| Crystal | Space group | Theory | Result |
|---|---|---|---|
| orthorhombic dicalcium stannide | - | PET-OMat-S (machine-learned potential) | unit cell volume 380.3 Å³; number of atoms in the cell 12 |
| CdTe | Pbca | MACE-MPA-0 (machine-learned potential) | unit-cell volume 617.9 Å³; number of formula units Z 8 |
| Pb4GeTe5 | I4 | DFT (r2SCAN) | conventional cell volume 673.6 Å³; number of formula units Z 2; volume per atom 33.68 Å³ |
| tetragonal hafnium germanate | I41/a | r2SCAN+rVV10 | conventional cell volume 246.2 Å³; number of atoms in the cell 24 |